C14H20Cl2N2Na2O7S2 [C2, monoclinic] | r2SCAN+rVV10 | layer thickness between outermost atomic planes 15.21 Å | centre-to-centre layer separation in the crystal 14.13 Å | shortest interlayer contact distance d_min 2.08 Å
Al3BP3As [Pmm2, orthorhombic] | r2SCAN+D3(BJ) | E_form -0.43 eV atom⁻¹
Cu2ZnSiSSe3 [Cm] | PET-OMat-S+D3(BJ) (machine-learned potential) | incompressibility 76 GPa
scrutinyite (PbO2), electrons as charge carriers | r2SCAN + SOC (remark: The undoped crystal's own electrons and holes change the coefficient by 10 μV/K or more up to 10¹⁹ per cm³ at 300 K, up to 10¹⁹ at 600 K and up to 10²⁰ at 900 K, and the second set's often at heavier doping and lower temperature too. Those values hang on the overlap, and on giving electrons and holes the same relaxation time. r2SCAN can close a real gap) | S (900 K, doping 1e+18 cm⁻³) -64 μV K⁻¹ | S (900 K, doping 1e+19 cm⁻³) -64 μV K⁻¹ | S (900 K, doping 1e+20 cm⁻³) -61 μV K⁻¹
CuAuO2 (copper gold oxide) [C2/m, monoclinic] | r²SCAN | single-crystal elastic constant C11 53.5 GPa | single-crystal elastic constant C12 41.1 GPa | single-crystal elastic constant C13 43.8 GPa | single-crystal elastic constant C22 290 GPa | single-crystal elastic constant C23 71.0 GPa | single-crystal elastic constant C33 255 GPa
Cu3AsS4 [Pmn2_1, orthorhombic] | r2SCAN+rVV10 | density ρ 4.58 g/cm^3 | decomposition energy (negative if stable) 25 meV per atom | cohesive energy 3.76 eV atom⁻¹; vs measured: density 4.45 g/cm³ (enargite, natural mineral)
CsSiBO4 [Pna2_1, orthorhombic] | r²SCAN | computed smallest direct gap 6.13 eV
Lu3TaO7 (lutetium tantalum oxide) [C222_1, orthorhombic], hole carriers | HSE06 + SOC | largest ratio of power factor to scattering time at 300 K 8.9 ×10¹⁰ W/(m K² s) | largest ratio of power factor to scattering time at 600 K 21 ×10¹⁰ W/(m K² s) | largest ratio of power factor to scattering time at 900 K 28 ×10¹⁰ W/(m K² s)
Li2Ca6Sc4O11 [P-3m1] | r²SCAN | average volume per atom 12.8 Å3/atom
intermetallic Li3Al2 [R-3m, rhombohedral] | r²SCAN | density ρ 1.53 g/cm^3 | decomposition energy (negative if stable) -9 meV per atom | cohesive energy 2.58 eV atom⁻¹ | total density of states (TDOS) at E_F 0.19 per eV per atom
Ta3TiMn8Al4 [Pm-3m] | PBEsol | E_form -0.32 eV atom⁻¹
SnZn2SiAs4 [I-4, tetragonal], V(As), in the growth that favours it most | r2SCAN with HSE06 band edges (remark: further charges may be stable) | formation energy at the VBM for charge state 0 1.83 eV | formation energy at the VBM for charge state -1 2.71 eV
intermetallic FeIr4 [C2/m, monoclinic] | PET-OMat-S (machine-learned potential) | Voigt–Reuss–Hill shear modulus 194.2 GPa | E_VRH 454.3 GPa | isotropic Poisson ratio (VRH) 0.170 | longitudinal wave velocity of the polycrystalline aggregate 4.961 km s⁻¹ | transverse acoustic velocity v_T in polycrystalline form 3.128 km s⁻¹ | θ_D^el 427.3 K
SiSbTe3 [R-3, rhombohedral] | rVV10 | average volume per atom 33.3 Å3/atom
intermetallic Mg2HfIn3 [Cmmm, orthorhombic] | r²SCAN | total DOS at the Fermi energy calculated with SOC 0.30 per eV per atom
NiSbO2Cl [P2_1/m, monoclinic] | r2SCAN+U+rVV10 shifted to the HSE06 gap | direct absorption onset at α = 1 μm⁻¹ 3.53 eV | computed blueshift of the absorption onset from the bandgap 0.29 eV | direct absorption onset at α = 10 μm⁻¹ 4.78 eV | α at 589 nm (direct transitions only) 0.00 per μm | ideal solar conversion efficiency of a 0.5 micron thick PV cell without phonon-assisted absorption 1.2 %
Sc4GeSiN [Cmcm, orthorhombic] | r²SCAN | partial DOS of Sc 3d states at E_F per eV and Sc atom 1.07 | partial DOS of Ge 4s states at E_F per eV and Ge atom 0.008 | partial DOS of Ge 4p states at E_F per eV and Ge atom 0.12 | partial DOS of Si 3p states at E_F per eV and Si atom 0.13 | partial DOS of N 2p states at E_F per eV and N atom 0.053
intermetallic SrBi2 [C2/m, monoclinic] | r2SCAN+rVV10 | intermediate principal plasma energy normalized to the largest 0.64 | flat-surface solar absorptance 46 % | luminous transmittance in daylight (200 nm film) 0.00 % | plasmonic quality factor −ε_1/ε_2 at 555 nm 0.25 | reflectivity at 555 nm 53 % | polarization contrast in reflectance at 555 nm 41 points
KAuNpSe3 (potassium gold neptunium selenide) [Cmcm, orthorhombic] | r2SCAN+rVV10 | E_form -1.27 eV atom⁻¹
Er2RhB6 [Pbam], element: Rh | r²SCAN | surface energy of the most stable facet and termination 2.06 J/m^2 | Rh fraction of the lowest-energy surface in top view 9 %
Sb2Te [Cmcm, orthorhombic] | r2SCAN+rVV10 | color coordinate L* 95 | CIE 1976 a* coordinate 0.00 | CIELAB yellow-blue coordinate b* 1 | CIELAB chroma C* 1
CaZn2As2 (calcium zinc arsenide) [P-3m1, trigonal] | evGW0 | computed band-gap energy 1.55 eV
α-TaBiO4, at 600 K | r²SCAN | phonon frequency below which 50% of the heat is carried 64 cm⁻¹ | phonon frequency below which 90% of the heat is carried 339 cm⁻¹
intermetallic TaNi12Sn3 [P4/mmm, tetragonal] | r²SCAN | EFG tensor eigenvalue V_zz for Ta 5.30 ×10²¹ V/m² | η of the EFG at Ta 0.00 | Ta quadrupolar coupling constant C_Q (absolute value) 406 MHz | highest nuclear quadrupole resonance frequency of tantalum 87.0 MHz